First-principles data

| formula | symmetry | method | shear modulus μ [GPa] | Young's modulus (Y) [GPa] | Poisson coefficient | mass density [g/cm³] | bulk modulus (K) [GPa] | elastic anisotropy (universal index) | experiment |
|---|---|---|---|---|---|---|---|---|---|
| NbCl5 | P21/c | r2SCAN+rVV10 | 7.6 | 19.0 | 0.24 | 2.86 | 12.3 | 0.85 | NbCl5 (monoclinic, C2/m): density = 2.75 g/cm³ |